r²SCAN run on HfPd2Au (No. 123) finished: volume of the conventional unit cell = 67.82 Å³, number of atoms in the cell = 4, volume per atom = 16.96 Å³
SevenNet-0+D3(BJ) (machine-learned potential) run on LaYAl2O6 (No. 155) finished: volume of the conventional unit cell (hexagonal axes, 30 atoms) = 316.9 Å³
r²SCAN run on Na2CuH3 (No. 64) finished: volume of the conventional unit cell (Z = 8) = 569.8 Å³, volume per atom = 11.87 Å³
r²SCAN+rVV10 run on Gd2NI3 (C2/m) finished: volume of the conventional unit cell = 747.8 Å³, number of formula units Z = 4, volume per atom = 31.16 Å³
GGA-PBEsol run on AlAsO4 (Cmcm) finished: volume of the conventional unit cell (24 atoms) = 252.5 Å³
GGA-PBEsol run on LiGe2N3 (No. 36) finished: volume of the conventional unit cell = 265.8 Å³, number of atoms in the cell = 24, volume per atom = 11.07 Å³
PET-OMAD-S (machine-learned potential) run on BaIr2BAs (No. 107) finished: volume of the conventional unit cell = 190.0 Å³, number of formula units Z = 2, volume per atom = 19.00 Å³
PET-OMat-S (machine-learned potential) run on Ru2Ni2SiGe (No. 156) finished: volume of the conventional unit cell = 75.02 Å³, number of formula units Z = 1
GGA-PBE run on Al3PN2 (No. 36) finished: volume of the conventional unit cell (24 atoms) = 317.7 Å³
vdW-DF-C09 run on AuAg2I3 (No. 63) (remark: doubtful: it relaxed to a cell whose proportions differ from the given one's by over 8%) finished: volume of the conventional unit cell (24 atoms) = 663.8 Å³
SevenNet-l3i5 (machine-learned potential) run on PtMg7 (No. 225) finished: volume of the conventional unit cell (32 atoms) = 640.9 Å³
SCAN+rVV10 run on Ti6InSn (P-6m2) finished: volume of the conventional unit cell (Z = 1) = 141.4 Å³, volume per atom = 17.67 Å³
HSE run on FeRhPtAu5 (No. 25) finished: volume of the conventional unit cell (8 atoms) = 130.6 Å³
Stillinger-Weber (force field) run on Hg5STe4 (No. 160) finished: volume of the conventional unit cell (hexagonal axes) = 952.4 Å³, number of formula units Z = 3
r²SCAN+SOC run on CaCuZn (No. 74) finished: volume of the conventional unit cell = 219.9 Å³, number of atoms in the cell = 12
r²SCAN run on Au2O (Pn-3m) finished: volume of the conventional unit cell = 105.7 Å³, number of formula units Z = 2, volume per atom = 17.62 Å³
r²SCAN run on Ni6GaSn (No. 123) finished: volume of the conventional unit cell (Z = 1) = 94.64 Å³, volume per atom = 11.83 Å³
LAK run on Sr2ScNbO6 (No. 87) finished: volume of the conventional unit cell = 268.7 Å³, number of atoms in the cell = 20
r²SCAN+rVV10 run on MgLaNi2As2 (No. 164) finished: volume of the conventional unit cell = 102.9 Å³, number of atoms in the cell = 6
r²SCAN run on K3C6O2N8H (No. 15) finished: volume of the conventional unit cell (Z = 8) = 2016 Å³, volume per atom = 12.60 Å³
r²SCAN+rVV10 run on C16H10N4O4PbS2 (No. 13) finished: volume of the conventional unit cell = 790.3 Å³, number of formula units Z = 2
HSE run on LiYPdSi (No. 216) finished: volume of the conventional unit cell (16 atoms) = 265.2 Å³
r²SCAN run on HfIrGe (No. 62) finished: volume of the conventional unit cell = 197.2 Å³, number of atoms in the cell = 12
GGA-PBEsol run on ordered TiSiTe0.5Se0.5 (No. 99) finished: volume of the conventional unit cell = 103.7 Å³, number of atoms in the cell = 6